Simulation summary

A Li_Mg center in orthorhombic Mg2ZnO3 (Cmc21, No. 36) was studied in r2SCAN with HSE06 band edges (remark: further charges may be stable), where its transition level above valence band (0/-1) equals 1.52 eV and its transition level below conduction band (0/-1) equals 2.78 eV.